DFT results

Calculations on a fluorine substitutional on sulfur in MgAl₂S₄ (magnesium thioaluminate) [Pnma] (crystallographic site 8d, x/a = 0.16, y/b = 0.5, z/c = 0.24) with r²SCAN with HSE06 band edges yield a unpaired electrons (charge +1) of 0.00, a unpaired electrons (charge 0) of 1 and a unpaired electrons (charge -1) of 0.00.
With r2SCAN meta-GGA, we obtain for Mg1 Pt2 Sn3 Sr2 [Cm] a formation energy of -0.81 eV/atom.